Calculated properties

La6Sb3Te2Se [C2/m] | r²SCAN+rVV10 | selenium 4p band centre (filled states only, Fermi level at zero): -4.23 eV
CsRb2PuI8 [P2/m] | r²SCAN+U | plutonium 5f band centre (filled states only, Fermi level at zero): -2.12 eV | n(I 5p) per atom summed over filled states: 5.3 | iodine 5p band centre (filled states only, Fermi level at zero): -1.61 eV
K4MnNp3Te8 [R-3m] | r²SCAN+rVV10 | neptunium 5f band centre (filled states only, Fermi level at zero): -0.88 eV | n(Te 5s) per atom summed over filled states: 1.7 | tellurium 5s band centre (filled states only, Fermi level at zero): -10.48 eV | n(Te 5p) per atom summed over filled states: 4.7 | tellurium 5p band centre (filled states only, Fermi level at zero): -2.08 eV
La5SiTe4 [I4/m] | r²SCAN+rVV10 | tellurium 5s band centre (filled states only, Fermi level at zero): -12.09 eV | n(Te 5p) per atom summed over filled states: 4.4 | tellurium 5p band centre (filled states only, Fermi level at zero): -3.83 eV
In3Te4 [C2/m] | r²SCAN+rVV10 | tellurium 5p band centre (filled states only, Fermi level at zero): -2.70 eV
Ag2SnSbS4 [Pmn2_1] | r²SCAN+rVV10 | antimony 5s band centre (filled states only, Fermi level at zero): -9.01 eV | n(Sb 5p) per atom summed over filled states: 2.4 | n(S 3p) per atom summed over filled states: 4.7 | sulfur 3p band centre (filled states only, Fermi level at zero): -3.48 eV